Computed values

Q: What does DFT-r2SCAN give for Pd5Au4Al4 (I4/m)?
A: The colour CIELAB (L*) is 80, the colour CIELAB (a*) is 3, the colour CIELAB (b*) is 4 and the colour CIELAB (C*) is 5.

Q: What does DFT-HSE06 give for CuSbSe2 (P3m1)?
A: The computed least direct gap is 0.64 eV.